First-principles data

trigonal Tl7V2O10 (space group P3) by r²SCAN → conventional cell volume 425.4 Å³, number of atoms in the cell 19
cubic GaSbO4 (gallium antimonate) (space group F-43m) by r²SCAN (remark: doubtful: two programs disagree under PBEsol) → conventional cell volume 594.4 Å³, number of formula units Z 4